Simulation summary

We ran r2SCAN meta-GGA on C6 Nb1 Ta2 U3 (No. 12) and found that its formation enthalpy is -0.58 eV/atom.

We ran HSE06 hybrid DFT on O9 Sn4 Sr1 (No. 150) and found that its formation enthalpy is -1.73 eV/atom.

We ran r2SCAN+rVV10 on Eu1 H2 I1 O2 (No. 11) and found that its saturation magnetic polarisation J$_{s}$ is 0.81 T and its spin polarization at the Fermi level is 77 %.

When P4 S13 V2 (No. 2) is calculated with r2SCAN+rVV10, the pressure derivative of the band gap is -54.3 meV/GPa, the calculated bandgap volume deformation potential α$_{V}$ is 0.83 eV, the calculated V(∂E$_{g}$^dir/∂V) is 0.71 eV, the fractional change in magnetic moment per fractional change in volume is 0.07 and the bulk modulus (K) is 15.3 GPa.

When Ca5PbTe6 (C2/m) is calculated with r2SCAN+rVV10, the average Ca Bader charge is 1.48 e, the average Pb Bader charge is 0.83 e and the average Te Bader charge is -1.37 e.

When crystalline Mo3Os on amorphous HfO2 is calculated with r2SCAN meta-GGA (remark: a learned potential made the glass), the workfunction of the detached gate metal is 4.023 eV and the work of separation with slabs frozen at the interface geometry is 2.971 J/m2.

When K2NiF4-type Ba$_{2}$ZrS$_{4}$ is calculated with revPBE+D3, the calculated minimum direct energy gap is 0.73 eV.

We ran WC on MnCr2Se4 (P-1) (-3% biaxial strain in the (001) plane) and found that its maximum local spin moment is 3.700 μB.

When Ni2 Sc1 Sn1 (No. 194) is calculated with r2SCAN meta-GGA, the ε′(633 nm) is 8.4 and the imaginary permittivity ε″ at 633 nm is 19.

When Bi1 I6 Rh1 (No. 5) is calculated with RS-DDH+SOC, the calculated smallest direct gap is 2.006 eV.

When Al4 O15 Sr6 Y2 (No. 5) is calculated with an independent-particle absorption spectrum (r2SCAN, shifted to HSE06's gap), the refractive index n at 589 nm (below the direct band gap) is 1.79, the calculated absorption onset relative to the band gap is 0.34 eV, the double refraction for 589 nm light is 0.021 and the index of refraction n for 589 nm light is 1.792.

We ran r2SCAN meta-GGA on Ga2 La6 Ru1 (No. 189) (remark: metallic, and in good metals electrons carry most of the heat) and found that its bulk/shear modulus ratio is 3.66, its longitudinal sound velocity is 3.15 km/s, its transverse sound velocity is 1.41 km/s, its mean sound velocity v$_{m}$ is 1.59 km/s, its θ$_{D}$ is 154 K and its theoretical minimum κ$_{L}$ is 0.35 W/(m·K).

When Ag4 Ba2 Mg1 Sn3 (No. 115) is calculated with r2SCAN meta-GGA, the density of states at the Fermi level with spin-orbit coupling is 0.40 per eV per atom.

When Au1 Hf1 Si1 (No. 12) is calculated with r2SCAN meta-GGA (remark: metallic, and in good metals electrons carry most of the heat), the bulk/shear modulus ratio is 2.66, the longitudinal sound velocity is 4.33 km/s, the transverse sound velocity is 2.17 km/s, the mean sound velocity v$_{m}$ is 2.43 km/s, the θ$_{D}$ is 282 K and the theoretical minimum κ$_{L}$ is 0.73 W/(m·K).

When Bi1 In2 Se4 (No. 74) is calculated with r2SCAN+rVV10, the incompressibility is 53 GPa.

We ran r2SCAN+rVV10 on Cl6 Pa1 Sn1 (No. 148) and found that its per-atom electron population of the occupied Cl(3p) states is 5.3 and its band center ε_3p − E$_{VBM}$ of occupied Cl states is -4.09 eV.